With r²SCAN, we obtain for SmMgPd (space group P6̄2m, #189) a Sm 5d contribution to N(EF) in states per eV per Sm atom of 1.31 and a Pd 4d contribution to N(EF) in states per eV per Pd atom of 0.15. With r2SCAN+rVV10, we obtain for La₆SbAs₂S₃ (space group C2/m, #12) an occupied Sb 5p band center relative to the Fermi level of -2.29 eV, an As 4s electron count per atom (filled states) of 1.5, an occupied As 4s band center relative to the Fermi level of -10.49 eV, an As 4p electron count per atom (filled states) of 3.7, an occupied As 4p band center relative to the Fermi level of -2.53 eV and a S 3p electron count per atom (filled states) of 4.6. With HSE, we obtain for terbium trihydride (TbH₃) (space group P3̄c1, #165) an intrinsic a-axis conductivity normalised by the relaxation time τ at 300 K of 0.0049 ×10¹⁸ per Ω m s, an intrinsic a-axis conductivity normalised by the relaxation time τ at 600 K of 0.18 ×10¹⁸ per Ω m s, an intrinsic a-axis conductivity normalised by the relaxation time τ at 900 K of 0.75 ×10¹⁸ per Ω m s, a c-axis electrical conductivity per relaxation time σ/τ of the undoped material at 300 K of 0.0051 ×10¹⁸ per Ω m s, a c-axis electrical conductivity per relaxation time σ/τ of the undoped material at 600 K of 0.18 ×10¹⁸ per Ω m s and a c-axis electrical conductivity per relaxation time σ/τ of the undoped material at 900 K of 0.76 ×10¹⁸ per Ω m s. Calculations on hole carriers in Ba₂SnSe₂S₂ (space group P2₁/m, #11) with HSE06 with spin–orbit coupling yield a thermoelectric power at 900 K and a carrier density of 1e+18 cm⁻³ of 628 μV K⁻¹, a thermoelectric power at 900 K and a carrier density of 1e+19 cm⁻³ of 430 μV K⁻¹, a thermoelectric power at 900 K and a carrier density of 1e+20 cm⁻³ of 238 μV K⁻¹ and a thermoelectric power at 900 K and a carrier density of 1e+21 cm⁻³ of 76 μV K⁻¹. With r2SCAN+rVV10 with HSE06 band edges, we obtain for the Cd(0001)/1L PtS₂ contact (remark: this method failed a lab check: a barrier's change between two contacts, against spectra) an n-type barrier height of 0.605 eV and a p-type barrier height of 2.05 eV. With HSE, we obtain for AgCd₂InS₄ (space group Cm, #8) a theoretical band gap Eg of 1.26 eV. Calculations on LiZnAsO₄ (space group I4̄, #82) with GGA-PBEsol yield a C13 of 53.87 GPa, a C33 of 74.33 GPa, a C44 of 34.98 GPa, a Voigt-Reuss-Hill Poisson ratio ν_VRH of 0.336, a longitudinal sound speed in the polycrystalline material of 4.716 km s⁻¹ and a polycrystalline shear wave velocity of 2.345 km s⁻¹. With r2SCAN+rVV10, we obtain for a film of c-BN(110) on Pt(100) (remark: this method missed its lab check) a film electronic permittivity (out-of-plane) of 4.48. With r2SCAN+rVV10, we obtain for a neutral Ge-on-Co antisite (next to 11 Co and 1 Ge) in Co8Ge (space group I4/mmm) (27-atom cell, Co-rich) (remark: doubtful: it includes the strain energy of another functional's geometry) an energy of formation of 0.62 eV. With r²SCAN, we obtain for HfPd5P (space group P4/mmm) a real permittivity ε′ at 633 nm of 9.8 and an ε″(633 nm) of 27. Calculations on MnCoRuSn (space group F-43m) with r²SCAN yield a maximum sphere-projected spin moment of 3.70 μ_B. Calculations on FeCo₂CuN (space group P4/mmm, #123) with r²SCAN yield a real permittivity ε′ at 633 nm of 5.2 and an ε″(633 nm) of 16. With HSE06 with spin–orbit coupling, we obtain for electron carriers in Ca₄Nb₂O₉ (space group P2₁/c, #14) a maximum PF/τ at 300 K of 10 ×10¹⁰ W/(m K² s), a maximum PF/τ at 600 K of 18 ×10¹⁰ W/(m K² s) and a maximum PF/τ at 900 K of 21 ×10¹⁰ W/(m K² s). With r2SCAN and HSE06, we obtain for K₂CuP₂O₇ (space group P4̄2₁m, #113) a peak electromechanical coupling k² of the shear thickness mode of 0.2 %, a largest thin-film piezoelectric coefficient e31,f of 0.06 C m⁻² and a maximum piezoelectric energy-harvesting figure of merit (FOM) of 0.09 GPa. Calculations on SrZnSi (space group P6̄m2, #187) with r²SCAN yield an average QTAIM charge of Sr of 1.39 e, an average QTAIM charge of Zn of -0.31 e and an average QTAIM charge of Si of -1.08 e. Calculations on Zr₅Se₄ (space group I4/m, #87) with r²SCAN yield a bulk modulus B0 of 84 GPa.